Calculated properties

r2SCAN meta-GGA gives the (10-10) surface of AlZr3N2 (space group P63/mmc) (ending in 0.5 Al (out of AlZr) over Zr (out of ZrN), N (out of ZrN), Al0.5Zr (out of AlZr) and ZrN) a work function of 3.3 eV.

r2SCAN+rVV10 predicts that La4Sb2PTe (space group P2/m) has a modulus of rigidity of 36.3 GPa, a Young's modulus E of 91.4 GPa, a ν of 0.26, a theoretical density of 6.09 g cm⁻³, a B of 63.5 GPa and an elastic anisotropy (universal index) of 1.5.

r2SCAN+rVV10 gives niobium triselenide (space group Cmcm) an average volume of niobium atoms by Bader partitioning of 13.1 Å3 and an average volume of selenium atoms by Bader partitioning of 24.4 Å3.

r2SCAN meta-GGA predicts that LaMg4Co (space group Pmma) has a calculated band gap of 0.0 eV.